amorphous Ca0.7Al0.3O0.99N0.11 on GaN; r²SCAN with hybrid band edges (remark: a learned potential made the glass; this method failed a lab check: barrier for electrons); electron barrier: 1.367 eV
Sr-terminated SrHfO3(101)/Ta(110) interface; r²SCAN+rVV10 with HSE06 band edges; electron barrier: 1.24 eV
Pd2Si contact to Ge(110); r²SCAN with HSE06 band edges; electron barrier: 0.629 eV; hole barrier: 0.0233 eV
orthorhombic Ru5Si3(010)/tetragonal LaOCl(001) Schottky contact; r²SCAN+rVV10 with HSE06 band edges (remark: this method failed a lab check: a barrier's change between two metals on one substrate); electron barrier: 1.44 eV; hole barrier: 4.17 eV